According to r²SCAN+rVV10, ordered MoS1.5Se0.5 (#6) has a ⟨dNN⟩ (Mo site, 6-fold coordination) of 2.469 Å.